Calculated properties

Q: What does r2SCAN give for ScZrIn (space group I4mm, no. 107)?
A: The unit cell volume (Z = 2) is 137.6 Å³.

Q: What does PBEsol give for KBiF4 (space group I41/amd, no. 141)?
A: The unit cell volume is 387.3 Å³ and the number of atoms in the cell is 24.

Task: estimate the r2SCAN result for MgPd4PtSb (space group P4/mmm).
Answer: unit cell volume (7 atoms) 118.0 Å³

Task: estimate the LDA result for Y2Cu2GeSn (space group P-6m2, no. 187).
Answer: unit cell volume (6 atoms) 115.2 Å³

Q: What does HSE06 give for CaZn2Sn (space group Fm-3m, no. 225)?
A: The unit cell volume (Z = 4) is 349.3 Å³.

Q: What does PBEsol give for Zr2VCN2 (space group I4mm, no. 107) (remark: doubtful)?
A: The unit cell volume is 133.5 Å³, the number of formula units Z is 2 and the volume per atom is 11.13 Å³.

Task: estimate the r²SCAN+U+rVV10 result for FeAlW2O6F6 (space group R3, no. 146).
Answer: unit cell volume (hexagonal axes, Z = 3) 590.4 Å³

Task: estimate the r²SCAN+rVV10 result for Zr3SnO8 (space group Fmm2, no. 42).
Answer: unit cell volume 542.4 Å³, number of formula units Z 4 and volume per atom 11.30 Å³

Q: What does PET-OMat-S (machine-learned potential) give for Ba3SrC8 (space group C2, no. 5)?
A: The unit cell volume is 545.2 Å³ and the number of formula units Z is 2.

Q: What does r²SCANh give for SrTe2 (space group I4/mcm, no. 140)?
A: The unit cell volume is 421.3 Å³ and the number of formula units Z is 4.

Task: estimate the PBEsol result for Ti5Ni2PdSi8 (space group Pm).
Answer: unit cell volume (16 atoms) 221.6 Å³ and volume per atom 13.85 Å³

Q: What does r2SCAN give for YCuSi (space group P-6m2, no. 187)?
A: The unit cell volume is 56.49 Å³ and the number of atoms in the cell is 3.

Q: What does HSEsol give for ThP2O7 (space group P-1, no. 2)?
A: The unit cell volume (Z = 8) is 1380 Å³.

Task: estimate the PET-MAD-S 1.6 (machine-learned potential) result for Ta2NbC2Si (space group I4mm, no. 107).
Answer: unit cell volume 166.9 Å³ and number of formula units Z 2

Task: estimate the r²SCAN+SOC result for YIrP (space group P-62m).
Answer: unit cell volume 152.7 Å³ and number of formula units Z 3

Task: estimate the PET-MAD-S 1.6 (machine-learned potential) result for Nb3TaMo4 (space group P4/mmm, no. 123).
Answer: unit cell volume 134.6 Å³ and number of atoms in the cell 8

Q: What does LDA give for Sn2TiS3Se3 (space group R3, no. 146)?
A: The unit cell volume (hexagonal axes, Z = 3) is 605.8 Å³.

Task: estimate the r²SCAN+D3(BJ) result for Hf4TeSe3H4I4 (space group R3m).
Answer: unit cell volume (hexagonal axes) 1017 Å³ and number of formula units Z 3

Task: estimate the PET-OMAD-S (machine-learned potential) result for Hf2AuB2 (space group Cmmm, no. 65).
Answer: unit cell volume (Z = 2) 135.0 Å³

Task: estimate the HSE06 result for Mg2CdZnTe4 (space group P-4m2).
Answer: unit cell volume (8 atoms) 262.9 Å³

Task: estimate the PET-MAD-S 1.6 (machine-learned potential) result for Cs2AgYCl6 (space group Fm-3m, no. 225).
Answer: unit cell volume (Z = 4) 1235 Å³ and volume per atom 30.88 Å³

Q: What does PBE give for ZrWO5 (space group P1, no. 1)?
A: The unit cell volume is 307.4 Å³ and the number of atoms in the cell is 21.

Q: What does r²SCAN+rVV10 give for WHfS2Se2 (space group R3m)?
A: The unit cell volume (hexagonal axes) is 382.0 Å³ and the number of formula units Z is 3.

Task: estimate the r2SCAN result for Hf2ZrCu4Ge4 (space group Immm, no. 71).
Answer: unit cell volume 340.8 Å³, number of atoms in the cell 22 and volume per atom 15.49 Å³

Task: estimate the r²SCAN+rVV10 result for CsCdSbSe3 (space group Cc).
Answer: unit cell volume 777.6 Å³ and number of atoms in the cell 24

Q: What does r2SCAN give for Mn2C (space group Pbcn, no. 60)?
A: The unit cell volume is 125.9 Å³, the number of atoms in the cell is 12 and the volume per atom is 10.49 Å³.

Task: estimate the optB86b-vdW result for C14 NbFe2.
Answer: unit cell volume 151.1 Å³, number of atoms in the cell 12 and volume per atom 12.59 Å³

Task: estimate the r²SCAN+D3(BJ) result for alpha-As2Te3 (space group C2/m, no. 12).
Answer: unit cell volume 581.6 Å³ and number of formula units Z 4

Task: estimate the r2SCAN result for Y3Ni6N (space group Cm).
Answer: unit cell volume 1201 Å³ and number of atoms in the cell 80

Task: estimate the PBE+U result for Ni2CrGaO5 (space group P63/mmc, no. 194).
Answer: unit cell volume (Z = 2) 199.4 Å³

Task: estimate the r²SCAN+rVV10 result for Cs2HfI4Br2 (space group P42/mnm, no. 136).
Answer: unit cell volume 730.8 Å³ and number of atoms in the cell 18

Task: estimate the PET-OMAD-S (machine-learned potential) result for HfTi3Si4 (space group Pmmm, no. 47).
Answer: unit cell volume 119.5 Å³ and number of formula units Z 1